First-principles data

Q: What does GGA-PBE give for cubic VFeSb?
A: The volume of the conventional unit cell (12 atoms) is 194.4 Å³.

Task: estimate the HSE06 result for ordered Ta2Si0.75Ge0.25 in P422, no. 89.
Answer: cell volume V (12 atoms) 194.1 Å³

Task: estimate the r²SCAN result for ordered Zr0.5Hf0.5Si2 in P2/c, no. 13.
Answer: unit cell volume 195.3 Å³ and number of atoms in the cell 12

Task: estimate the r2SCAN+D3(BJ)-ATM result for In6NP2As3 in P3m1.
Answer: cell volume V (Z = 1) 300.3 Å³ and volume per atom 25.02 Å³

Task: estimate the GGA-PBE result for ordered KSnP0.5Sb0.5 in P3m1, no. 156.
Answer: volume of the conventional unit cell 204.5 Å³, number of atoms in the cell 6 and volume per atom 34.09 Å³

Q: What does optB88-vdW give for Cd1 Ge2 Na2 Se6 in Cc, no. 9?
A: The unit cell volume (Z = 4) is 1228 Å³.

Task: estimate the PET-OMat-S (machine-learned potential) result for ordered Cd0.25Zn0.75S0.75Te0.25 in Pmm2, no. 25.
Answer: unit cell volume 190.8 Å³ and number of atoms in the cell 8

Task: estimate the GGA-PBEsol result for ordered Hf0.5Zr0.5As0.5P0.5 in R3m, no. 160.
Answer: cell volume V (hexagonal axes) 223.2 Å³ and number of atoms in the cell 12

Task: estimate the r2SCAN+U result for potassium radium chromium fluoride (KRa2Cr2F11) in I4/mmm, no. 139.
Answer: volume of the conventional unit cell 555.8 Å³, number of atoms in the cell 32 and volume per atom 17.37 Å³

Task: estimate the r²SCAN result for sodium barium silver hydride (NaBaAgH4) in P3m1, no. 156.
Answer: volume of the conventional unit cell 217.4 Å³ and number of atoms in the cell 14

Task: estimate the GGA-PBEsol result for Al2 Ga1 In3 N5 P1 in Cm, no. 8.
Answer: unit cell volume (24 atoms) 344.8 Å³

Task: estimate the r²SCAN result for silicon(IV) oxide (SiO2) in I41/amd, no. 141.
Answer: cell volume V 102.5 Å³ and number of formula units Z 4